{"compound": "Pd3AuB", "space_group": "C2/m, #12", "method": "r2SCAN meta-GGA", "energy above the convex hull [meV atom⁻¹]": 32, "atomization energy per atom [eV atom⁻¹]": 4.58, "density of states at the Fermi energy [per eV per atom]": 0.32, "unrenormalised electronic heat capacity coefficient [mJ/(mol K²)]": 3.75, "volumetric mass density [g cm⁻³]": 12.27, "ΔEf with SOC [eV atom⁻¹]": -0.190}
{"compound": "LaNiSiN", "space_group": "P4/nmm, #129", "method": "r2SCAN meta-GGA", "energy above the convex hull [meV atom⁻¹]": 0.0, "atomization energy per atom [eV atom⁻¹]": 5.71, "density of states at the Fermi energy [per eV per atom]": 0.46, "unrenormalised electronic heat capacity coefficient [mJ/(mol K²)]": 4.32, "volumetric mass density [g cm⁻³]": 6.53}
{"compound": "Y2Cu3Zn", "space_group": "Fmmm, #69", "method": "r2SCAN meta-GGA", "energy above the convex hull [meV atom⁻¹]": 23, "atomization energy per atom [eV atom⁻¹]": 3.84, "density of states at the Fermi energy [per eV per atom]": 0.72, "unrenormalised electronic heat capacity coefficient [mJ/(mol K²)]": 10.20, "volumetric mass density [g cm⁻³]": 6.42}
{"compound": "Nb6C2O3N", "space_group": "Cm", "method": "PBEsol+DMFT", "γ [mJ/(mol K²)]": 10.45}